Calculated properties

[r2SCAN+rVV10] Ba2Rh2GeSi (No. 99): lowest bulk plasmon energy = 10.55 eV, plasmonic figure of merit −ε′/ε″ at 633 nm = 0.02, solar absorptivity of the opaque material = 53 %, visible transmittance T_vis at a film thickness of 10 nm = 46 %